r²SCAN+rVV10 gives PtGe2(110) deposited on TiC(100) a work of interfacial separation of 1.53 J/m^2, a smallest cross-interface atomic separation of 1.86 Å and a contact potential difference (CPD) of -0.185 eV. r²SCAN+rVV10 predicts that Fr2LiYbI6 (Fm-3m) has a magnitude of the Yb spin magnetic moment with spin-orbit coupling of 0.55 μ_B and a total spin moment M_spin with spin–orbit coupling (SOC) of 0.72 μB per formula unit. r²SCAN gives PtSn on CdSe(000-1) an areal energy density of the interface of 0.53 J/m^2. r²SCAN+rVV10 predicts that Rb2LiInBr6 (Fm-3m) has a zz component of the Rb electric-field-gradient tensor in its principal axis system of 0.00 ×10²¹ V/m², a zz component of the Li electric-field-gradient tensor in its principal axis system of 0.00 ×10²¹ V/m², a zz component of the In electric-field-gradient tensor in its principal axis system of 0.00 ×10²¹ V/m², a zz component of the Br electric-field-gradient tensor in its principal axis system of 26.5 ×10²¹ V/m², a Br-site field-gradient asymmetry parameter of 0.00 and a modulus of the bromine nuclear quadrupole coupling e²Qq/h of 198 MHz. r²SCAN+rVV10 predicts that a-SbS (remark: a learned potential made the glass; this method failed its lab check; its conductivities tend to be low) has a thermal conductivity (Allen-Feldman, 100 K) of 0.152 W/m·K, a thermal conductivity (Allen-Feldman, 150 K) of 0.169 W/m·K, a thermal conductivity (Allen-Feldman, 200 K) of 0.178 W/m·K, a thermal conductivity (Allen-Feldman, 250 K) of 0.182 W/m·K, a thermal conductivity (Allen-Feldman, 400 K) of 0.188 W/m·K and a thermal conductivity (Allen-Feldman, 500 K) of 0.189 W/m·K. r²SCAN+rVV10 gives Ti2O(0001) deposited on AlSb(100), coincidence cell 4 (remark: this method failed a lab check: work of separation) a work of interfacial separation of 2.55 J/m^2. r²SCAN+rVV10 predicts that DySI (Pmmn) has an average net Bader charge per Dy atom of 1.95 e, an average net Bader charge per S atom of -1.31 e and an average net Bader charge per I atom of -0.64 e. r²SCAN predicts that SrCaPd4In2 (P-6m2) has a 11 component of the elastic stiffness tensor in Voigt notation of 129 GPa, a 12 component of the elastic stiffness tensor in Voigt notation of 63.4 GPa, a 13 component of the elastic stiffness tensor in Voigt notation of 27.0 GPa, a 33 component of the elastic stiffness tensor in Voigt notation of 59.9 GPa and a 44 component of the elastic stiffness tensor in Voigt notation of 23.7 GPa. GGA-PBEsol gives MgMnMo2O8 (P2) ((010)-plane biaxial strain: -0.5%) an average volume per atom of 11 Å³ per atom. SevenNet-l3i5 (machine-learned potential) gives Mo3Ge2Si4 (C222) a minimum optical phonon frequency ω_min at the Γ point (imaginary modes negative) of 91.01 cm⁻¹. r²SCAN+rVV10+SOC gives C4H10F4PbS2 (P21/c) an average volume per atom of 10 Å³ per atom. HSE gives AlTi4S8 (F-43m) a calculated minimum vertical gap between the valence and conduction bands of 1.04 eV.